DFT results

Boltzmann equation in r²SCAN+U run on beta-CrPO₄ [#63] (remark: without scattering by spins) finished: ratio of the lattice thermal conductivity in r2SCAN+U at 300 K in the best direction to that in the worst = 1.38, lattice thermal conductivity in r2SCAN+U at 300 K in the worst direction = 29.49 W/(m K), mean lattice thermal conductivity at 300 K by the Boltzmann equation in r2SCAN+U = 33.36 W/(m K)